When strontium scandium oxide (Sr3Sc4O9) [R3] is calculated with PBE, the volume of the unit cell (hexagonal axes) is 670.6 Å³, the number of formula units Z is 3 and the volume per atom is 13.97 Å³.